{"compound": "As_Ge at the GeO₂/Ge(111) heterointerface", "system": "sheet concentration of 1.79×10¹⁴ atoms/cm²", "method": "HSE", "remark": "a nearly equal site gives another shift; includes band bending; an idealized interface; this method failed its lab check", "dopant-induced potential step at the GeO₂/Ge interface (positive when GeO₂ bands rise relative to Ge) [eV]": -0.62}